Calculated properties

1. Na2Cu2TiSe4 (space group C2/m): DFT-HSE06 computed energy gap 0.00 eV
2. Al4NP2As (space group Amm2): PBE0 computed energy gap 0.65 eV
3. Rb2SiTe3O12 (space group R-3m): DFT-r2SCAN computed energy gap 1.71 eV
4. paraelectric barium monoaluminate, strained +3.6% in shear between [1-100] and [0001]: DD-PBE0 computed energy gap 7.35 eV; vs experimental value: unstrained BaAl2O4 (P63): band gap 5.8 eV (approximate)
5. LaOsSi3 (space group I4mm): HSEsol+SOC computed energy gap 0.00 eV
6. HfSnSi2O8 (space group Cmm2), in the SnGeSi2O8 lattice: DFT-HSE06 computed energy gap 5.32 eV
7. In2Nd2BaO7 (space group P42/mnm): DFT-r2SCAN (remark: 4f levels left out) computed energy gap 3.21 eV
8. calciolangbeinite (K2Ca2S3O12) (space group P212121): DFT-HSE06 computed energy gap 7.62 eV
9. Li3LaBi2 (space group P-3m1): DFT-HSE06 (remark: without spin-orbit coupling) computed energy gap 0.30 eV
10. lammerite (copper arsenate): DFT-HSE06 computed energy gap 3.79 eV
11. YSbO3 (space group R3m), at 1.5 gigapascals: r2SCAN0 computed energy gap 5.68 eV
12. CrZr6As2 (space group P-62m), at 20 gigapascals: DFT-HSE06 computed energy gap 0.00 eV
13. strontium zinc niobate (space group P-3m1): DFT-HSE06 computed energy gap 4.35 eV
14. FeSr2GeO6 (space group Fm-3m): r2SCAN+U computed energy gap 0.00 eV
15. Co4MoNb5 (space group P4/mmm), biaxially strained by -0.5% in the (001) plane: DFT (LDA) computed energy gap 0.00 eV
16. CsPaBr6 (space group R-3m): DFT-HSE06 computed energy gap 3.35 eV